Calculated properties

1. radium lanthanum protactinium oxide Ra2LaPaO6 (#225): DFT (r2SCAN) hull distance 0.0 meV/atom, cohesion energy 6.51 eV per atom, crystal density 8.09 g/cc, spin-orbit-corrected formation energy per atom -3.488 eV per atom
2. MgTi2O4 (P1): r²SCAN+U hull distance 13 meV/atom, crystal density 3.90 g/cc; vs experiment: MgTi2O4 (spinel, Fd-3m): density = 4.05 g/cm³ (pycnometry)
3. Cs2MgTe2 (Ibam): r²SCAN+rVV10 hull distance 0.0 meV/atom, cohesion energy 2.97 eV per atom, crystal density 4.10 g/cc, spin-orbit-corrected formation energy per atom -1.284 eV per atom
4. Ag2HgGeTe2Se2 (C2): r²SCAN+rVV10 hull distance 32 meV/atom, cohesion energy 2.85 eV per atom, crystal density 6.61 g/cc, spin-orbit-corrected formation energy per atom -0.151 eV per atom
5. potassium erbium bismuth telluride K3Er2BiTe6 (#12): r²SCAN+rVV10 (remark: 4f levels left out) hull distance 3 meV/atom, crystal density 5.64 g/cc, spin-orbit-corrected formation energy per atom -1.302 eV per atom
6. Sc2(CN2)3 (scandium carbodiimide) (#167): DFT (r2SCAN) hull distance 0.0 meV/atom, cohesion energy 6.29 eV per atom, crystal density 2.35 g/cc
7. C36H34CoN2O6 (P-1): r²SCAN+rVV10 hull distance 167 meV/atom, cohesion energy 5.10 eV per atom, crystal density 1.45 g/cc
8. copper mercury plutonium oxide CuHgPuO5 (#15): r²SCAN+U hull distance 84 meV/atom, crystal density 8.08 g/cc, spin-orbit-corrected formation energy per atom -1.674 eV per atom
9. thallium manganese indium iodide TlMnInI4 (#11): r²SCAN+U+rVV10 hull distance 45 meV/atom, crystal density 5.30 g/cc, spin-orbit-corrected formation energy per atom -0.641 eV per atom
10. ReO3Cl (#14): r²SCAN+rVV10 hull distance 0.0 meV/atom, cohesion energy 5.03 eV per atom, crystal density 5.02 g/cc, spin-orbit-corrected formation energy per atom -1.447 eV per atom
11. intermetallic Y4RhSn (#15): DFT (r2SCAN) hull distance 91 meV/atom, cohesion energy 4.83 eV per atom, crystal density 5.75 g/cc, spin-orbit-corrected formation energy per atom -0.635 eV per atom
12. PbInBr2Cl (#63): r²SCAN+rVV10 hull distance 39 meV/atom, cohesion energy 3.03 eV per atom, crystal density 5.30 g/cc, spin-orbit-corrected formation energy per atom -0.962 eV per atom
13. La2OBr3 (#12): r²SCAN+rVV10 hull distance 25 meV/atom, cohesion energy 5.31 eV per atom, crystal density 5.26 g/cc
14. Cd2Ge2AsP3 (#5): DFT (r2SCAN) hull distance 3 meV/atom, cohesion energy 3.03 eV per atom, crystal density 4.83 g/cc
15. Cu3Mo2O9 (Pnma): r²SCAN+U hull distance 9 meV/atom, crystal density 4.50 g/cc
16. C14H15ClCuN2O7 (P-1): r²SCAN+rVV10 hull distance 201 meV/atom, cohesion energy 4.89 eV per atom, crystal density 1.88 g/cc